Simulation summary

Calculations on Zn vacancy in Zn2GeSiP4 in I-4 (site 2c at 0 0.5 0.25) with DD-RSH-CAM (remark: further charges may be stable) yield a trap level Et − Ev (2+/2-) of 0.50 eV and a trap depth Ec − Et (2+/2-) of 1.45 eV.